DFT results

compound & symmetry & functional & n(0) & ε_inf & 589 nm refractive index & long-wavelength birefringence & Δn(589 nm) & Abbe value \\
\hline
C11H17NO6 & P2_1 & r²SCAN+rVV10 shifted to the HSE06 gap & 1.57 & 2.47 & 1.59 & 0.043 & 0.045 & 69 \\